Computed values

## cubic GaAs (110) on top of tetragonal BaTiO3 (100), coincidence cell 4
r2SCAN+rVV10 results
work of separation: 0.613 J m⁻²
minimum distance across the interface d_min: 1.97 Å
interface dipole potential step ΔV: 0.0525 eV

## TiO2 (110) [P42/mnm] on top of rhombohedral YOF (0001)
r2SCAN+rVV10 results
work of separation: 0.564 J m⁻²
minimum distance across the interface d_min: 1.88 Å
interface dipole potential step ΔV: 0.529 eV

## hexagonal NbN (10-10) on top of orthorhombic MgTe2O5 (010)
r2SCAN+rVV10 results
remark: this method failed a lab check: work of separation
work of separation: 0.63 J m⁻²

## tetragonal Zr5Te4 (100) on top of cubic SiGe (110)
r2SCAN+rVV10 results
remark: this method failed a lab check: work of separation
work of separation: 1.34 J m⁻²

## trigonal TiTe2 (0001) on top of tetragonal HfSiS (001)
r2SCAN+rVV10 results
work of separation: 0.30 J m⁻²
minimum distance across the interface d_min: 3.53 Å
work function difference (TiTe2 minus HfSiS): 0.26 eV

## Fm-3m Cu(111) on Cmce P(010)
r2SCAN+rVV10 results
remark: this method failed a lab check: work of separation
work of separation: 1.39 J m⁻²

## Fm-3m GeTe(111) on F-43m AlSb(111)A, fit 4
r2SCAN+rVV10 results
work of separation: 0.901 J m⁻²
minimum distance across the interface d_min: 2.64 Å
interface dipole potential step ΔV: 0.629 eV

## monoclinic TaAs2 (100) on top of trigonal La2O2S (0001)
r2SCAN+rVV10 results
remark: this method failed a lab check: work of separation
work of separation: 1.36 J m⁻²

## monoclinic Y2SiO5 (20-1) on top of tetragonal InGaSb2 (100) [zincblende (110)]
r2SCAN+rVV10 results
work of separation: 0.61 J m⁻²
minimum distance across the interface d_min: 2.16 Å
interface dipole potential step ΔV: -0.93 eV

## cubic BaSe (100) on top of cubic Si (100), coincidence cell 2
r2SCAN+rVV10 results
work of separation: 0.710 J m⁻²
minimum distance across the interface d_min: 2.38 Å
interface dipole potential step ΔV: -2.21 eV

## tetragonal WO3 (001) on top of cubic LaN (100)
r2SCAN+rVV10 results
work of separation: 0.909 J m⁻²
minimum distance across the interface d_min: 2.56 Å
interface dipole potential step ΔV: 3.33 eV

## Cmc21 SrBi2Ta2O9(110) on P63/mmc WS2(0001)
r2SCAN+rVV10 results
work of separation: 0.32 J m⁻²
minimum distance across the interface d_min: 2.75 Å
interface dipole potential step ΔV: 0.18 eV

## hexagonal WB2 (0001) on top of tetragonal Zr2Ni (110)
r2SCAN+rVV10 results
work of separation: 6.01 J m⁻²
minimum distance across the interface d_min: 2.44 Å
work function difference (WB2 minus Zr2Ni): 2.91 eV

## Immm K2PtS2(011) on Cmcm SnSe(010)
r2SCAN+rVV10 results
work of separation: 0.402 J m⁻²
minimum distance across the interface d_min: 3.17 Å
interface dipole potential step ΔV: -1.02 eV

## hexagonal NbB2 (11-20) on top of monoclinic HfO2 (10-1)
r2SCAN+rVV10 results
remark: this method failed a lab check: work of separation
work of separation: 2.35 J m⁻²

## R-3c TeO3(11-20) on I4/mmm Ba4Sb2O(001)
r2SCAN+rVV10 results
work of separation: 2.73 J m⁻²
minimum distance across the interface d_min: 2.09 Å
interface dipole potential step ΔV: 2.90 eV

## face-centered cubic Al (100) on top of cubic SnF3 (100)
r2SCAN+rVV10 results
remark: this method failed a lab check: work of separation
work of separation: 0.386 J m⁻²

## cubic YZn (100) on top of cubic CdTe (110)
r2SCAN+rVV10 results
remark: this method failed a lab check: work of separation
work of separation: 1.85 J m⁻²

## tetragonal RbN3 (100) on top of tetragonal CuGaS2 (101)
r2SCAN+rVV10 results
work of separation: 0.496 J m⁻²
minimum distance across the interface d_min: 2.04 Å
interface dipole potential step ΔV: -1.83 eV

## tetragonal CaO2 (001) on top of cubic SrSe (100)
r2SCAN+rVV10 results
work of separation: 0.531 J m⁻²
minimum distance across the interface d_min: 3.09 Å
interface dipole potential step ΔV: -0.150 eV

## hexagonal Re (0001) on top of cubic BeSe (111)A
r2SCAN+rVV10 results
remark: this method failed a lab check: work of separation
work of separation: 1.64 J m⁻²

## Fm-3m Ir(100) on Fm-3m MnSe(100)
r2SCAN+rVV10 results
remark: this method failed a lab check: work of separation
work of separation: 2.35 J m⁻²

## Re (0001)/VN (001)
r2SCAN+rVV10 results
work of separation: 2.75 J m⁻²
adhesion energy Wad (capped at twice the metal's surface energy): 2.75 J m⁻²
contact angle θ: 98.2 °
equilibrium interfacial distance d0: 2.03 Å

## hexagonal AlN (10-10) on top of cubic GeTe (100)
r2SCAN+rVV10 results
work of separation: 1.21 J m⁻²
minimum distance across the interface d_min: 2.00 Å
interface dipole potential step ΔV: -0.63 eV

## cubic TiW (110) [bcc (110)] on top of cubic TmMg (110)
r2SCAN+rVV10 results
work of separation: 3.06 J m⁻²
minimum distance across the interface d_min: 2.95 Å
work function difference (TiW minus TmMg): 0.79 eV

## cubic RuAl (110) on top of hexagonal MoSe2 (0001)
r2SCAN+rVV10 results
remark: this method failed a lab check: work of separation
work of separation: 1.24 J m⁻²

## tetragonal Ba2PbO4 (001) on top of B1 MgO (100)
r2SCAN+rVV10 results
work of separation: 0.750 J m⁻²
minimum distance across the interface d_min: 2.16 Å
interface dipole potential step ΔV: -1.61 eV

## Cu (001)/Ti-terminated TiB2 (0001)
r2SCAN+rVV10 results
work of separation: 4.48 J m⁻²
adhesion energy Wad (capped at twice the metal's surface energy): 4.04 J m⁻²
contact angle θ: 0 °
equilibrium interfacial distance d0: 2.10 Å

## Ag(111) on Si-ended V3Si(111) (A15 structure)
r2SCAN+rVV10 results
work of separation: 2.30 J m⁻²
adhesion energy Wad (capped at twice the metal's surface energy): 2.30 J m⁻²
contact angle θ: 31 °
equilibrium interfacial distance d0: 1.85 Å

## monoclinic MnPS3 (001) on top of hexagonal InGaO3 (0001)
r2SCAN+rVV10 results
work of separation: 0.25 J m⁻²
minimum distance across the interface d_min: 3.27 Å
interface dipole potential step ΔV: -0.15 eV

## F-43m BeTe(110) on F-43m YPtSb(110)
r2SCAN+rVV10 results
work of separation: 0.77 J m⁻²
minimum distance across the interface d_min: 2.24 Å
interface dipole potential step ΔV: 0.60 eV

## body-centered cubic Nb (110) on top of bixbyite Lu2O3 (110)
r2SCAN+rVV10 results
remark: this method failed a lab check: work of separation
work of separation: 1.71 J m⁻²